{"formula": "Au2SnF8", "sg": "P-1", "case": "negative charge carriers (e⁻)", "xc": "HSE06 + spin-orbit coupling", "thermopower at 300 K for a doping level of 1e+18 cm⁻³ [μV/K]": -777, "thermopower at 300 K for a doping level of 1e+19 cm⁻³ [μV/K]": -578, "thermopower at 300 K for a doping level of 1e+20 cm⁻³ [μV/K]": -380, "thermopower at 300 K for a doping level of 1e+21 cm⁻³ [μV/K]": -178}
{"formula": "NH4NaPO3F·H2O", "sg": "Pc", "case": "electrons", "xc": "r2SCAN + spin-orbit coupling", "thermopower at 300 K for a doping level of 1e+18 cm⁻³ [μV/K]": -410, "thermopower at 300 K for a doping level of 1e+19 cm⁻³ [μV/K]": -219, "thermopower at 300 K for a doping level of 1e+20 cm⁻³ [μV/K]": -71}
{"formula": "Zn3BeS4", "sg": "I-42m", "case": "electrons", "xc": "r2SCAN + spin-orbit coupling", "thermopower at 300 K for a doping level of 1e+18 cm⁻³ [μV/K]": -313, "thermopower at 300 K for a doping level of 1e+19 cm⁻³ [μV/K]": -136, "thermopower at 300 K for a doping level of 1e+20 cm⁻³ [μV/K]": -46}
{"formula": "chalcopyrite BeGeP2", "case": "p-type carriers", "xc": "r2SCAN + spin-orbit coupling", "remark": "The undoped crystal's own electrons and holes change the coefficient by 10 μV/K or more up to 10¹⁸ per cm³ at 900 K, and the second set's often at heavier doping and lower temperature too. Those values hang on the gap, and on giving electrons and holes the same relaxation time. r2SCAN usually makes a gap too narrow. HSE06 gives these bands a gap of 1.58 eV", "thermopower at 300 K for a doping level of 1e+18 cm⁻³ [μV/K]": 499, "thermopower at 300 K for a doping level of 1e+19 cm⁻³ [μV/K]": 307, "thermopower at 300 K for a doping level of 1e+20 cm⁻³ [μV/K]": 144, "thermopower at 300 K for a doping level of 1e+21 cm⁻³ [μV/K]": 39}
{"formula": "ordered Mg0.2Cd0.8Te", "sg": "R3m", "case": "p-type carriers", "xc": "HSE06 + spin-orbit coupling", "thermopower at 300 K for a doping level of 1e+18 cm⁻³ [μV/K]": 435, "thermopower at 300 K for a doping level of 1e+19 cm⁻³ [μV/K]": 246, "thermopower at 300 K for a doping level of 1e+20 cm⁻³ [μV/K]": 92}
{"formula": "Ca3V2O8", "sg": "C2/m", "case": "electrons", "xc": "HSE06 + spin-orbit coupling", "thermopower at 300 K for a doping level of 1e+18 cm⁻³ [μV/K]": -648, "thermopower at 300 K for a doping level of 1e+19 cm⁻³ [μV/K]": -450, "thermopower at 300 K for a doping level of 1e+20 cm⁻³ [μV/K]": -258, "thermopower at 300 K for a doping level of 1e+21 cm⁻³ [μV/K]": -104}
{"formula": "LaAuGe", "sg": "P63mc", "case": "electrons", "xc": "r2SCAN + spin-orbit coupling", "remark": "The undoped crystal's own electrons and holes change the coefficient by 10 μV/K or more up to 10²¹ per cm³ at 300 K, up to 10²¹ at 600 K and up to 10²¹ at 900 K, and the second set's often at heavier doping and lower temperature too. Those values hang on the overlap, and on giving electrons and holes the same relaxation time. r2SCAN can close a real gap", "thermopower at 300 K for a doping level of 1e+18 cm⁻³ [μV/K]": -8, "thermopower at 300 K for a doping level of 1e+19 cm⁻³ [μV/K]": -8, "thermopower at 300 K for a doping level of 1e+20 cm⁻³ [μV/K]": -9, "thermopower at 300 K for a doping level of 1e+21 cm⁻³ [μV/K]": -16}
{"formula": "Zr2Ni2AlBi", "sg": "I-42d", "case": "negative charge carriers (e⁻)", "xc": "HSE06 + spin-orbit coupling", "thermopower at 300 K for a doping level of 1e+18 cm⁻³ [μV/K]": -483, "thermopower at 300 K for a doping level of 1e+19 cm⁻³ [μV/K]": -294, "thermopower at 300 K for a doping level of 1e+20 cm⁻³ [μV/K]": -146, "thermopower at 300 K for a doping level of 1e+21 cm⁻³ [μV/K]": -37}
{"formula": "Ba2Cu2ThS5", "sg": "C2/m", "case": "negative charge carriers (e⁻)", "xc": "HSE06 + spin-orbit coupling", "thermopower at 300 K for a doping level of 1e+18 cm⁻³ [μV/K]": -432, "thermopower at 300 K for a doping level of 1e+19 cm⁻³ [μV/K]": -239, "thermopower at 300 K for a doping level of 1e+20 cm⁻³ [μV/K]": -85, "thermopower at 300 K for a doping level of 1e+21 cm⁻³ [μV/K]": -17}
{"formula": "Cu2HgSnS4", "sg": "Pmn21", "case": "p-type carriers", "xc": "r2SCAN + spin-orbit coupling", "remark": "The undoped crystal's own electrons and holes change the coefficient by 10 μV/K or more up to 10¹⁹ per cm³ at 300 K, up to 10²⁰ at 600 K and up to 10²⁰ at 900 K, and the second set's often at heavier doping and lower temperature too. Those values, of which some even have their sign reversed, hang on the gap, and on giving electrons and holes the same relaxation time. r2SCAN usually makes a gap too narrow. HSE06 gives these bands a gap of 0.74 eV", "thermopower at 300 K for a doping level of 1e+18 cm⁻³ [μV/K]": -67, "thermopower at 300 K for a doping level of 1e+19 cm⁻³ [μV/K]": 131, "thermopower at 300 K for a doping level of 1e+20 cm⁻³ [μV/K]": 187, "thermopower at 300 K for a doping level of 1e+21 cm⁻³ [μV/K]": 74}
{"formula": "YZnPO", "sg": "R-3m", "case": "holes", "xc": "HSE06 + spin-orbit coupling", "thermopower at 300 K for a doping level of 1e+18 cm⁻³ [μV/K]": 509, "thermopower at 300 K for a doping level of 1e+19 cm⁻³ [μV/K]": 317, "thermopower at 300 K for a doping level of 1e+20 cm⁻³ [μV/K]": 147, "thermopower at 300 K for a doping level of 1e+21 cm⁻³ [μV/K]": 22}
{"formula": "Ag4HfTe4", "sg": "I-42m", "case": "electrons", "xc": "HSE06 + spin-orbit coupling", "thermopower at 300 K for a doping level of 1e+18 cm⁻³ [μV/K]": -590, "thermopower at 300 K for a doping level of 1e+19 cm⁻³ [μV/K]": -393, "thermopower at 300 K for a doping level of 1e+20 cm⁻³ [μV/K]": -204, "thermopower at 300 K for a doping level of 1e+21 cm⁻³ [μV/K]": -48}
{"formula": "chalcopyrite AgAlSe2", "sg": "I-42d", "case": "electrons", "xc": "r2SCAN + spin-orbit coupling", "thermopower at 300 K for a doping level of 1e+18 cm⁻³ [μV/K]": -265, "thermopower at 300 K for a doping level of 1e+19 cm⁻³ [μV/K]": -101, "thermopower at 300 K for a doping level of 1e+20 cm⁻³ [μV/K]": -27}
{"formula": "Ba4Mg(CN2)4F2", "sg": "P21/c", "case": "p-type carriers", "xc": "HSE06 + spin-orbit coupling", "thermopower at 300 K for a doping level of 1e+18 cm⁻³ [μV/K]": 607, "thermopower at 300 K for a doping level of 1e+19 cm⁻³ [μV/K]": 411, "thermopower at 300 K for a doping level of 1e+20 cm⁻³ [μV/K]": 227, "thermopower at 300 K for a doping level of 1e+21 cm⁻³ [μV/K]": 79}
{"formula": "BaCaMgSb2", "sg": "Cmc21", "case": "negative charge carriers (e⁻)", "xc": "r2SCAN + spin-orbit coupling", "remark": "The undoped crystal's own electrons and holes change the coefficient by 10 μV/K or more up to 10¹⁸ per cm³ at 600 K and up to 10¹⁹ at 900 K, and the second set's often at heavier doping and lower temperature too. Those values hang on the gap, and on giving electrons and holes the same relaxation time. r2SCAN usually makes a gap too narrow. HSE06 gives these bands a gap of 0.63 eV", "thermopower at 300 K for a doping level of 1e+18 cm⁻³ [μV/K]": -383, "thermopower at 300 K for a doping level of 1e+19 cm⁻³ [μV/K]": -194, "thermopower at 300 K for a doping level of 1e+20 cm⁻³ [μV/K]": -59}
{"formula": "La4N2Se3", "sg": "C2/c", "case": "holes", "xc": "HSE06 + spin-orbit coupling", "thermopower at 300 K for a doping level of 1e+18 cm⁻³ [μV/K]": 658, "thermopower at 300 K for a doping level of 1e+19 cm⁻³ [μV/K]": 460, "thermopower at 300 K for a doping level of 1e+20 cm⁻³ [μV/K]": 266, "thermopower at 300 K for a doping level of 1e+21 cm⁻³ [μV/K]": 87}
{"formula": "C6H12Li2O12S2", "sg": "P-1", "case": "negative charge carriers (e⁻)", "xc": "r2SCAN + spin-orbit coupling", "remark": "The electrons are so heavy that they may hop rather than move in bands, which the calculation assumes", "thermopower at 300 K for a doping level of 1e+18 cm⁻³ [μV/K]": -724, "thermopower at 300 K for a doping level of 1e+19 cm⁻³ [μV/K]": -525, "thermopower at 300 K for a doping level of 1e+20 cm⁻³ [μV/K]": -327, "thermopower at 300 K for a doping level of 1e+21 cm⁻³ [μV/K]": -126}
{"formula": "Ba2NiPtO6", "sg": "P-3m1", "case": "p-type carriers", "xc": "r2SCAN+U + spin-orbit coupling", "remark": "The undoped crystal's own electrons and holes change the coefficient by 10 μV/K or more up to 10¹⁹ per cm³ at 900 K, and the second set's often at heavier doping and lower temperature too. Those values, of which some even have their sign reversed, hang on the gap, and on giving electrons and holes the same relaxation time. HSE06 gives these bands a gap of 2.47 eV; The holes are so heavy that they may hop rather than move in bands, which the calculation assumes", "thermopower at 300 K for a doping level of 1e+18 cm⁻³ [μV/K]": 764, "thermopower at 300 K for a doping level of 1e+19 cm⁻³ [μV/K]": 565, "thermopower at 300 K for a doping level of 1e+20 cm⁻³ [μV/K]": 369, "thermopower at 300 K for a doping level of 1e+21 cm⁻³ [μV/K]": 186}
{"formula": "strontium hafnium oxide (SrHfO3)", "sg": "Imma", "case": "p-type carriers", "xc": "r2SCAN + spin-orbit coupling", "thermopower at 300 K for a doping level of 1e+18 cm⁻³ [μV/K]": 733, "thermopower at 300 K for a doping level of 1e+19 cm⁻³ [μV/K]": 535, "thermopower at 300 K for a doping level of 1e+20 cm⁻³ [μV/K]": 342, "thermopower at 300 K for a doping level of 1e+21 cm⁻³ [μV/K]": 173}
{"formula": "Sc2Pt3Si2", "sg": "Pbam", "case": "holes", "xc": "r2SCAN + spin-orbit coupling", "remark": "The undoped crystal's own electrons and holes change the coefficient by 10 μV/K or more up to 10²¹ per cm³ at 300 K, up to 10²¹ at 600 K and up to 10²¹ at 900 K, and the second set's often at heavier doping and lower temperature too. Those values hang on the overlap, and on giving electrons and holes the same relaxation time. HSE06 gives these bands no gap", "thermopower at 300 K for a doping level of 1e+18 cm⁻³ [μV/K]": 10, "thermopower at 300 K for a doping level of 1e+19 cm⁻³ [μV/K]": 10, "thermopower at 300 K for a doping level of 1e+20 cm⁻³ [μV/K]": 10, "thermopower at 300 K for a doping level of 1e+21 cm⁻³ [μV/K]": 7}
{"formula": "CaBeB2O5", "sg": "P21/c", "case": "negative charge carriers (e⁻)", "xc": "HSE06 + spin-orbit coupling", "thermopower at 300 K for a doping level of 1e+18 cm⁻³ [μV/K]": -460, "thermopower at 300 K for a doping level of 1e+19 cm⁻³ [μV/K]": -264, "thermopower at 300 K for a doping level of 1e+20 cm⁻³ [μV/K]": -98, "thermopower at 300 K for a doping level of 1e+21 cm⁻³ [μV/K]": -33}
{"formula": "Ag2TiF6", "sg": "P-31m", "case": "electrons", "xc": "r2SCAN + spin-orbit coupling", "remark": "The electrons are so heavy that they may hop rather than move in bands, which the calculation assumes", "thermopower at 300 K for a doping level of 1e+18 cm⁻³ [μV/K]": -835, "thermopower at 300 K for a doping level of 1e+19 cm⁻³ [μV/K]": -637, "thermopower at 300 K for a doping level of 1e+20 cm⁻³ [μV/K]": -438, "thermopower at 300 K for a doping level of 1e+21 cm⁻³ [μV/K]": -241}
{"formula": "Mg2AsPO7", "sg": "Cm", "case": "negative charge carriers (e⁻)", "xc": "HSE06 + spin-orbit coupling", "thermopower at 300 K for a doping level of 1e+18 cm⁻³ [μV/K]": -400, "thermopower at 300 K for a doping level of 1e+19 cm⁻³ [μV/K]": -209, "thermopower at 300 K for a doping level of 1e+20 cm⁻³ [μV/K]": -67}
{"formula": "CaMg2ZnF8", "sg": "Cmmm", "case": "p-type carriers", "xc": "HSE06 + spin-orbit coupling", "thermopower at 300 K for a doping level of 1e+18 cm⁻³ [μV/K]": 787, "thermopower at 300 K for a doping level of 1e+19 cm⁻³ [μV/K]": 589, "thermopower at 300 K for a doping level of 1e+20 cm⁻³ [μV/K]": 391, "thermopower at 300 K for a doping level of 1e+21 cm⁻³ [μV/K]": 192}